We ran r2SCAN on orthorhombic Zn3Ag (Pmm2) (remark: metallic, and in good metals electrons carry most of the heat) and found that its K/μ is 2.22, its longitudinal wave speed cL is 4.37 km/s, its shear-wave speed cs is 2.32 km/s, its mean sound velocity vm is 2.59 km/s, its Debye temperature θD is 313 K and its minimum lattice thermal conductivity is 0.83 W m-1 K-1.